MgNiO2 in P4/mmm by r2SCAN+U → √⟨u²⟩ per Cartesian component for Mg at 298 K 0.063 Å, √⟨u²⟩ per Cartesian component for Ni at 298 K 0.058 Å, √⟨u²⟩ per Cartesian component for O at 298 K 0.064 Å
Ru3Ta in #187, temp. 300 K by r2SCAN meta-GGA → median vg (heat carriers, lowest-κ direction) 2.5 km/s, median heat-carrier lifetime in the least thermally conductive direction 13 ps
PuAl3 in Pm-3m, neutral Pu vacancy, 32-atom cell by r2SCAN meta-GGA (remark: not the ground state) → near-Fermi-level density of states (DOS, window half-width ≈ 0.4 eV) 1.009 states/eV per atom, degree of spin polarisation around EF 58.60 %, total spin magnetic moment of the cell 37.4 Bohr magnetons, maximum local spin moment 5.072 Bohr magnetons
Cu2Se5Te2 in #12, positive charge carriers (holes) by r2SCAN + SOC (remark: The undoped crystal's own electrons and holes change the coefficient by 10 μV/K or more up to 10²¹ per cm³ at 300 K, up to 10²¹ at 600 K and up to 10²¹ at 900 K, and the second set's often at heavier doping and lower temperature too. Those values hang on the overlap, and on giving electrons and holes the same relaxation time. r2SCAN can close a real gap) → peak thermoelectric power factor per relaxation time at 300 K 6.6 ×10¹⁰ W/(m K² s), peak thermoelectric power factor per relaxation time at 600 K 10 ×10¹⁰ W/(m K² s), peak thermoelectric power factor per relaxation time at 900 K 10 ×10¹⁰ W/(m K² s)
titanium dioxide(B) in #12, under uniaxial strain of +1% in the [100] direction, other dimensions fixed by GFN1-xTB (tight binding) → calculated smallest direct gap 2.131 eV [expt.: unstrained TiO2 (anatase, I41/amd): smallest direct gap = 3.5 eV]
CaFeCoSi2 in I-4m2 by r2SCAN + SOC → Co orbital moment for magnetization along the b axis 0.007 Bohr magnetons
MgFePdPt in Pmmm, 2 + 2 superlattice by PBEsol+DMFT → calculated energy band gap 0.00 eV
ordered Mg0.25Hg0.75Te in #215 by r2SCAN+rVV10 → Pugh's ratio B/G 3.19, longitudinal wave velocity 2.94 km/s, transverse speed of sound 1.38 km/s, mean sound velocity vm 1.56 km/s, Debye temperature 142 K, glass limit of κ_lat 0.30 W/m·K
Hf4O24P6Sr in #148, temp. 300 K by r2SCAN meta-GGA → median velocity of the phonons responsible for heat conduction 2.4 km/s
BC:H glass (33 at.% B, 42 at.% C and 25 at.% H, 2.004 g/cm3) by r2SCAN+rVV10 (remark: a learned potential made the glass) → harmonic phonon specific heat at 100 K 0.192 kJ/(kg K), harmonic phonon specific heat at 150 K 0.394 kJ/(kg K), harmonic phonon specific heat at 200 K 0.617 kJ/(kg K), harmonic phonon specific heat at 250 K 0.842 kJ/(kg K), harmonic phonon specific heat at 300 K 1.06 kJ/(kg K), harmonic phonon specific heat at 400 K 1.42 kJ/(kg K)
CuF6Sr2 in #64 by r2SCAN meta-GGA → K0 73 GPa
MgPtAuZn in I-4m2 by r2SCAN meta-GGA → rigidity modulus 31.6 GPa, E 87.8 GPa, ν 0.39, ρ 12.9 g cm⁻³, K 134 GPa, universal anisotropy 2.7
ordered Sr0.5Ca0.5Si2 (11-20) surface in #164, 7.8 Å thick film by r2SCAN meta-GGA → average nearest-neighbor distance 2.668 Å, distance between the top and bottom atomic planes of the slab 6.632 Å, min. internuclear distance 2.320 Å
CuInSe2TeZr in #63 by r2SCAN+rVV10 → N(EF) with SOC 0.05 per eV per atom
NbNiPdTa in #99 by r2SCAN meta-GGA → average volume per atom 15.4 Å³/atom
AlGeMn2 in #107, -1% strain applied along the [110] axis by DFT (PBEsol) → lowest optical phonon frequency at Γ (imaginary shown as negative) 110.9 1/cm
PdPtSb6 in #12 by r2SCAN+rVV10 → electric field gradient (EFG) Vzz at palladium nuclei -0.58 ×10²¹ V/m², magnitude of CQ(Pd) 9.27 MHz, highest nuclear quadrupole resonance frequency of palladium 2.70 MHz
ZnAl2S4(100)/trigonal GeO2(10-11) interface by r2SCAN+rVV10 → minimum atom–atom distance between film and substrate 1.71 Å
ferroelectric orthorhombic hafnia, Fe interstitial defect (Fe_i), under the most favorable growth conditions for the defect by r2SCAN with HSE06 band edges (remark: further charges may be stable) → formation energy ΔEf with the Fermi level at the center of the bandgap 3.69 eV
iron-molybdenum-boron glass (62 at.% Fe, 12 at.% Mo and 26 at.% B) by r2SCAN meta-GGA (remark: a learned potential made the glass) → harmonic phonon specific heat at 500 K 0.475 kJ/(kg K), harmonic phonon specific heat at 600 K 0.485 kJ/(kg K)
ordered Sn0.4Ge0.6Te in #166 by r2SCAN meta-GGA → a-axis lattice constant 4.326 Å, cell parameter along the c axis 53.27 Å, ρ 6.309 g cm⁻³, average nearest-neighbor distance 3.051 Å
P2Rb2S6 in #71 by r2SCAN+rVV10 → first-neighbor distance r(P–S) 1.97 Å, first-neighbor distance r(Rb–S) 3.49 Å
K4Se2SnTe2 in #62 by r2SCAN+rVV10 → calculated Eg (direct) 1.95 eV, calculated Eg (with SOC) 1.84 eV
CaO6TeZr in #163, conduction electrons by HSE06 + SOC → Seebeck coefficient α for a doping density of 1e+18/cm³ at 300 K -526 μV K⁻¹, Seebeck coefficient α for a doping density of 1e+19/cm³ at 300 K -332 μV K⁻¹, Seebeck coefficient α for a doping density of 1e+20/cm³ at 300 K -167 μV K⁻¹, Seebeck coefficient α for a doping density of 1e+21/cm³ at 300 K -42 μV K⁻¹